Calculated properties

| crystal | space group | method | formation enthalpy [eV atom⁻¹] | measured |
|---|---|---|---|---|
| Ca3Au2Ga7 | R-3m | r²SCAN | -0.5 | - |
| Ba3Pt2Au | Cmmm | r²SCAN | -0.8 | - |
| Sr3Cu3(PO4)4 | C2/c | r²SCAN | -2.4 | - |
| BaBi7O | P-3m1 | r²SCAN | -0.6 | - |
| NiSe2O5 | C2/c | r2SCAN+U | -1.0 | - |
| Sc3Ag2Zn3 | P-62m | HSE | -0.2 | - |
| PbTe23S12O84 | P1 | r2SCAN+rVV10 | -1.3 | - |
| YbAl2 | Fd-3m | r2SCAN+rVV10 | -0.5 | - |
| Sb2Se3 | Fdd2 | r2SCAN+rVV10 | -0.2 | Sb2Se3 (orthorhombic, Pnma): formation enthalpy -127.6 kJ/mol, or -0.2645 eV/atom (298 K) |
| ordered Hf0.25Zr0.75S0.25Te1.75 | P3m1 | SCAN+rVV10 | -1.0 | - |
| HfNb2VN4 | P3m1 | GGA-PBEsol | -1.4 | - |
| Rh4Zn3Al | I4/mmm | DFT-LDA | -0.6 | - |
| SrCaZnSbAs | Cmc2_1 | r2SCAN+rVV10 | -1.0 | - |
| NiAuSb4 | P2_1/c | r²SCAN | -0.1 | - |
| MgAg4Zn2 | I4/mmm | r²SCAN | 0.0 | - |
| PrAuBi2 | P4/nmm | r2SCAN+rVV10 | -0.7 | - |